DFT results

Ba4HfRu3O12 [R-3m] | DFT (r2SCAN) | Cv(50 K): 92 J/(mol K) | Cv(100 K): 200 J/(mol K) | Cv(200 K): 338 J/(mol K) | Cv(298 K): 406 J/(mol K) | Cv(600 K): 470 J/(mol K) | Cv(1000 K): 488 J/(mol K)
TiAuAl [P63/mmc, #194] | PBEsol+DMFT | Sommerfeld coefficient γ: 12.933 mJ/(mol K²)
NaSn2I5 [Cmcm] | a learned potential, harmonic, on a structure that the potential relaxed and DFT didn't | upper-to-lower edge frequency ratio of the lowest phonon band gap (machine-learning potential, 1 if no gap): 1 | zero-point vibrational energy (ZPVE) from a machine-learning interatomic potential: 13.3 meV per atom | vibrational entropy at 298 K by a learned potential: 448.8 J/(mol K)
MgCr4S8 [F-43m, #216] | DFT (r2SCAN) | hull distance: 81 meV per atom | E_coh: 4.02 eV per atom | N(EF): 0.22 per eV per atom | unrenormalized Sommerfeld coefficient γ0: 6.9 mJ/(mol K²) | crystallographic density Dx: 3.32 g/cc